Calculated properties

With r2SCAN+rVV10, we obtain for SrICl in P2$_1$/m, #11 a mean electron effective mass of 1.00 m_e.